WMo3S2Te6 in #44 by DFT-HSE06 -> theoretical minimum direct band gap 0.889 eV